Simulation summary

With DFT-HSE06, we obtain for SrMg2In in F-43m, cubic a unit-cell volume of 437.4 Å³ and a number of formula units Z of 4.
Calculations on Rb3K2LiBi2 in R-3m, rhombohedral with MACE-MPA-0 (machine-learned potential) yield a unit-cell volume (hexagonal axes) of 1011 Å³ and a number of atoms in the cell of 24.
With DFT-r2SCAN, we obtain for SrCoAsH in P4/nmm a unit-cell volume of 135.7 Å³, a number of atoms in the cell of 8 and a volume per atom of 16.96 Å³.
With DFT-PBEsol, we obtain for Sn2Cd2SSe3 in R3m, rhombohedral a unit-cell volume (hexagonal axes) of 565.8 Å³ and a number of formula units Z of 3.
Calculations on Lu2Rh3Ge in R-3m, rhombohedral with DFT-r2SCAN yield a unit-cell volume (hexagonal axes, Z = 3) of 306.7 Å³ and a volume per atom of 17.04 Å³.
Calculations on La6AsP3S2 in C2/m, monoclinic with r²SCAN+rVV10 yield a unit-cell volume of 651.8 Å³ and a number of formula units Z of 2.
Calculations on YNi5Si3 in Pnma, orthorhombic with DFT-r2SCAN yield a unit-cell volume of 460.4 Å³ and a number of atoms in the cell of 36.
With r²SCAN+rVV10, we obtain for RhTh4Se2S in P2/m a unit-cell volume of 205.0 Å³, a number of atoms in the cell of 8 and a volume per atom of 25.63 Å³.